Simulation summary

NaAg2CuCl5 [Cmc21] was studied in r2SCAN+U+rVV10, where its states at the Fermi level per eV per atom of its element (Ag 4d) equals 0.30, its states at the Fermi level per eV per atom of its element (Cu 3d) equals 0.72 and its states at the Fermi level per eV per atom of its element (Cl 3p) equals 0.23. Within DFT-r2SCAN, orthorhombic Ni₁₄CoV [#38] is found to have a states at the Fermi level per eV per atom of its element (V 3d) of 0.89, a states at the Fermi level per eV per atom of its element (Co 3d) of 0.93 and a states at the Fermi level per eV per atom of its element (Ni 3d) of 1.06. orthorhombic Ir₂Ni [#71] was studied in DFT-r2SCAN, where its states at the Fermi level per eV per atom of its element (Ni 3d) equals 0.95 and its states at the Fermi level per eV per atom of its element (Ir 5d) equals 0.98. orthorhombic La₂CaSe₃ [#71] was studied in r2SCAN+rVV10, where its states at the Fermi level per eV per atom of its element (Ca 3d) equals 0.21, its states at the Fermi level per eV per atom of its element (La 5d) equals 0.89, its states at the Fermi level per eV per atom of its element (La 4f) equals 0.17 and its states at the Fermi level per eV per atom of its element (Se 4p) equals 0.055. cubic Al₅Mn₂₄ [#217] was studied in DFT-r2SCAN, where its states at the Fermi level per eV per atom of its element (Mn 3d) equals 0.54 and its states at the Fermi level per eV per atom of its element (Al 3p) equals 0.18. Within DFT-r2SCAN, Sc6AgIn3 [P21/m] is found to have a states at the Fermi level per eV per atom of its element (Sc 3d) of 0.79, a states at the Fermi level per eV per atom of its element (Ag 4d) of 0.065, a states at the Fermi level per eV per atom of its element (In 5s) of 0.015 and a states at the Fermi level per eV per atom of its element (In 5p) of 0.25. orthorhombic Rh₆Ca₃As₅ [#59] was studied in DFT-r2SCAN, where its states at the Fermi level per eV per atom of its element (Ca 3d) equals 0.29, its states at the Fermi level per eV per atom of its element (Rh 4d) equals 0.70, its states at the Fermi level per eV per atom of its element (As 4s) equals 0.029 and its states at the Fermi level per eV per atom of its element (As 4p) equals 0.40. tetragonal Ga₃ZnNi₁₂ [#123] was studied in DFT-r2SCAN, where its states at the Fermi level per eV per atom of its element (Ni 3d) equals 0.57, its states at the Fermi level per eV per atom of its element (Zn 3d) equals 0.023, its states at the Fermi level per eV per atom of its element (Ga 4s) equals 0.12 and its states at the Fermi level per eV per atom of its element (Ga 4p) equals 0.13.